Calculated properties

Crystal	Space group	Functional	ΔE_mix vs. I4/mmm Ca2SiO4 and I4/mmm Ca2GeO4 [meV atom⁻¹]
Ca4SiGeO8	Cmmm	HSE06	0.444